{"formula": "P-3m1 ZrTe2(0001) on C2/m MnPS3(001)", "xc": "r2SCAN+rVV10 with HSE06 band edges", "remark": "this method failed a lab check: a barrier's change between two metals on one substrate", "electron Schottky barrier [eV]": 1.19, "hole Schottky barrier [eV]": 1.80}
{"formula": "isoferroplatinum (FePt3)", "xc": "PBEsol+DMFT", "remark": "not the ground state", "maximum PM-phase persistent d-shell moment [μB]": 2.892, "largest equal-time local magnetic moment of any d shell [μB]": 3.038}
{"formula": "Cs2CaZn2S4", "sg": "C2/m, monoclinic", "case": "uniaxial strain ε = -1% along [010]", "xc": "HSE06", "V/N [Å^3/atom]": 26.9}
{"formula": "TiRh4Ga3", "sg": "P4/mmm", "xc": "r²SCAN", "real part of the relative permittivity at 633 nm": 18, "dielectric loss factor ε″ at 633 nm wavelength": 17}
{"formula": "ordered Sr0.8Ca0.2S", "sg": "I4/mmm, tetragonal", "case": "free carriers (electrons)", "xc": "HSE06 + SOC", "S (900 K, doping 1e+18 cm⁻³) [μV K⁻¹]": -629, "S (900 K, doping 1e+19 cm⁻³) [μV K⁻¹]": -431, "S (900 K, doping 1e+20 cm⁻³) [μV K⁻¹]": -238, "S (900 K, doping 1e+21 cm⁻³) [μV K⁻¹]": -81}
{"formula": "ordered Mg0.75Zn0.25S", "sg": "P-43m, cubic", "xc": "r²SCAN", "(Vxx − Vyy)/Vzz at the S site": 0.00, "unsigned quadrupole coupling constant (QCC) of S [MHz]": 7.04, "highest-frequency S NQR line [MHz]": 3.52}
{"formula": "pyrite-type MgSe2", "sg": "Pa-3", "case": "Cl on Se's site", "xc": "r2SCAN with HSE06 band edges", "remark": "further charges may be stable", "PL FWHM (300 K, electron capture, initial charge 0) [eV]": 0.37}
{"formula": "Mg2Ti2Zr", "sg": "I4/mmm, tetragonal", "xc": "GGA-PBEsol", "bulk modulus [GPa]": 68}
{"formula": "XeF4", "sg": "P21/c, monoclinic", "xc": "r2SCAN+rVV10", "pressure coefficient of the band gap dE_g/dP [meV/GPa]": -107, "calculated dE_g/d ln V [eV]": 1.96, "calculated volume deformation potential of the minimum direct band gap [eV]": 1.12, "bulk modulus [GPa]": 18.4}
{"formula": "Y3Pd2Al7", "sg": "R-3m, rhombohedral", "xc": "PET-MAD-S 1.6 (machine-learned potential)", "Voigt–Reuss–Hill shear modulus [GPa]": 61.38, "isotropic Young's modulus in the Voigt–Reuss–Hill (VRH) scheme [GPa]": 148.8, "single-crystal elastic constant C11 [GPa]": 160.1, "single-crystal elastic constant C12 [GPa]": 36.34, "single-crystal elastic constant C13 [GPa]": 51.84, "single-crystal elastic constant C33 [GPa]": 176.6}
{"formula": "In2O3", "sg": "Pbcn, orthorhombic", "expt.": "In2O3 (Ia-3): electron mass = 0.3 m_e (crystalline); In2O3 (cubic, Ia-3): electron mass = 0.3 m_e", "xc": "r²SCAN", "electron mass parallel to the c-axis [mₑ]": 0.18, "electron mass parallel to the b-axis [mₑ]": 0.18, "me*[100] [mₑ]": 0.19}
{"formula": "trigonal BaZnO2(10-10)/rhombohedral CuInO2(01-12) heterojunction", "xc": "r2SCAN+rVV10 with HSE06 band edges", "VBO (film relative to the substrate) [eV]": -1.50, "CBO (film relative to the substrate) [eV]": 0.795}
{"formula": "Y4CuGa3", "sg": "P4/mmm, tetragonal", "xc": "r²SCAN", "G-modulus [GPa]": 40.3, "E [GPa]": 102, "negative ratio of transverse to axial strain": 0.26, "density [g cm⁻³]": 5.84, "bulk modulus [GPa]": 72.0, "A^U": 0.56}
{"formula": "Mg(0001) on Ta2C(0001) (anti-CdI2 structure)", "xc": "r2SCAN+rVV10", "work of separation [J/m²]": 2.76, "W_adh (upper limit 2 × metal surface energy) [J/m²]": 1.33, "contact angle θ [°]": 0, "equilibrium interfacial distance d0 [Å]": 2.44}
{"formula": "rhombohedral ErOF", "case": "-1% isotropic strain within the (0001) plane", "xc": "PET-OMat-S (machine-learned potential)", "V/N [Å^3/atom]": 12.8}
{"formula": "BiInTeS2", "sg": "P21/m, monoclinic", "case": "vacancy on the tellurium sublattice", "xc": "r2SCAN+rVV10 with HSE06 band edges", "remark": "further charges may be stable", "ZPL of the conduction-band-to-defect transition (initial charge state +1) [eV]": 1.04, "relaxation energy for electron capture in charge state +1 [eV]": 0.66, "average phonon energy ⟨ħω⟩ for electron trapping at a defect of charge +1 [meV]": 14, "lower bound on the electron–phonon coupling strength (Huang–Rhys S) for electron capture at defect charge +1": 45.7, "classical barrier height Eb for radiationless electron capture at defect charge +1 [eV]": 0.05}